[DFT-PBEsol] W2IrNi (Pmmm): electron-phonon resistivity at 300 K = 15 micro-ohm cm